Computed values

LiO2Sm in Pnma, #62 by r2SCAN meta-GGA => mean atomic volume 12 Å3/atom
rock-salt sodium fluoride in Fm-3m, #225 by HSE06@PBE => theoretical E_gap 8.5 eV [experimental value: band gap 11.5 eV]
BiSe2TeY in R3m, #160 by r2SCAN+rVV10 => net magnetic moment μ 0.0 μB/atom
CuFe2O6Ti in P1, #1 by a learned potential, on a structure that the potential relaxed and DFT didn't => mean atomic volume of the structure optimised with a machine-learned potential and not with DFT 10.05 Å3/atom, energy of formation ΔE_f from a machine-learned interatomic potential at the geometry optimized with that potential rather than DFT -1.961 eV per atom, ML-potential decomposition energy (negative if stable, structure relaxed by the potential and not by DFT) 48 meV per atom
BaSrCuO3 in Imm2 by r2SCAN meta-GGA => density 5.89 g cm⁻³, formation energy with respect to competing phases 27 meV per atom
SmSI in Pca21 by DFT (PBE) => formation energy per atom -1.8 eV per atom
H6TcZr2 in I4/mmm, #139 by DFT (PBEsol) => mean atomic volume 8 Å3/atom
NSThTl in P-3m1, #164 by HSE06 hybrid DFT => net magnetic moment μ 0.0 μB/atom
NiSiY in P6_3/mmc, #194 by r2SCAN meta-GGA => mean atomic volume 18 Å3/atom
AsCuMg in P4/nmm, #129 by HSE06 hybrid DFT => theoretical E_gap 0.2 eV
VO in Cmcm by r2SCAN meta-GGA => theoretical E_gap 1.7 eV
I4PbSr in Imma, #74 by r2SCAN+rVV10 => mean atomic volume 45 Å3/atom